Simulation summary

r2SCAN with spin–orbit coupling run on KHgF3 in Pm-3m, cubic, holes in the valence band (remark: The undoped crystal's own electrons and holes change the coefficient by 10 μV/K or more up to 10¹⁸ per cm³ at 900 K, and the second set's often at heavier doping and lower temperature too. Those values hang on the gap, and on giving electrons and holes the same relaxation time. r2SCAN usually makes a gap too narrow. HSE06 gives these bands a gap of 2.16 eV) finished: peak thermoelectric power factor per relaxation time at 300 K = 34 ×10¹⁰ W/(m K² s), peak thermoelectric power factor per relaxation time at 600 K = 64 ×10¹⁰ W/(m K² s), peak thermoelectric power factor per relaxation time at 900 K = 90 ×10¹⁰ W/(m K² s)